Calculated properties

| Compound | Space group | Theory | Result |
|---|---|---|---|
| MnWTa2 | Pmma, orthorhombic | r2SCAN | energy above the convex hull 60 meV per atom; E_coh 6.84 eV atom⁻¹; electronic DOS g(E_F) 0.51 per eV per atom; unenhanced Sommerfeld coefficient γ 4.80 mJ/(mol K²); mass density 16.03 g/cm³; heat of formation with spin-orbit effects included -0.064 eV atom⁻¹ |
| Zn2CoY | Cmcm, orthorhombic | r2SCAN | energy above the convex hull 118 meV per atom; E_coh 3.17 eV atom⁻¹; electronic DOS g(E_F) 0.46 per eV per atom; unenhanced Sommerfeld coefficient γ 4.28 mJ/(mol K²); mass density 6.76 g/cm³ |
| Ga12PdEr4 | Im-3m, cubic | r2SCAN | energy above the convex hull 0.0 meV per atom; electronic DOS g(E_F) 0.17 per eV per atom; unenhanced Sommerfeld coefficient γ 7.0 mJ/(mol K²); mass density 8.68 g/cm³ |
| ZnPd14Hf | P4/mmm, tetragonal | r2SCAN | energy above the convex hull 26 meV per atom; E_coh 4.40 eV atom⁻¹; electronic DOS g(E_F) 0.88 per eV per atom; unenhanced Sommerfeld coefficient γ 33.3 mJ/(mol K²); mass density 11.93 g/cm³; heat of formation with spin-orbit effects included -0.320 eV atom⁻¹ |
| Pd3La2Ge3 | Pmmn, orthorhombic | r2SCAN | energy above the convex hull 0.0 meV per atom; E_coh 4.92 eV atom⁻¹; electronic DOS g(E_F) 0.54 per eV per atom; unenhanced Sommerfeld coefficient γ 10.16 mJ/(mol K²); mass density 8.14 g/cm³ |
| MnMoV2 | P4/mmm, tetragonal | r2SCAN | energy above the convex hull 48 meV per atom; E_coh 4.68 eV atom⁻¹; electronic DOS g(E_F) 0.46 per eV per atom; unenhanced Sommerfeld coefficient γ 4.28 mJ/(mol K²); mass density 7.55 g/cm³ |
| Ru6TiSc5 | Cmmm, orthorhombic | r2SCAN | energy above the convex hull 7 meV per atom; E_coh 5.82 eV atom⁻¹; electronic DOS g(E_F) 0.71 per eV per atom; unenhanced Sommerfeld coefficient γ 20.2 mJ/(mol K²); mass density 7.64 g/cm³ |
| BaRu2C2 | Fddd | r2SCAN | energy above the convex hull 121 meV per atom; E_coh 5.93 eV atom⁻¹; electronic DOS g(E_F) 0.22 per eV per atom; unenhanced Sommerfeld coefficient γ 2.65 mJ/(mol K²); mass density 8.15 g/cm³ |